{"formula": "monoclinic ZnIn2Se2S2", "sg": "C2, monoclinic", "xc": "r2SCAN with spin–orbit coupling", "ΔSO [eV]": 0.23, "spin splitting ΔEVB [meV]": 0.00, "valence-band spin-splitting strength αv [eV Å]": 0.09, "conduction-band spin splitting [meV]": 0.00, "spin-splitting strength α in the conduction band [eV Å]": 0.11}